DFT results

| Compound | Symmetry | Theory | Remark | Result |
|---|---|---|---|---|
| Cs2ZnGeS4 | C2 | r2SCAN+rVV10 | - | volume 30 Å³/atom |
| NaBiZrTiO6 | Cm | TPSS | doubtful: it includes the strain energy of another functional's geometry | energy of mixing from NaBiTi2O6 and NaBiZr2O6 in the C2/m structure 4.627 meV/atom |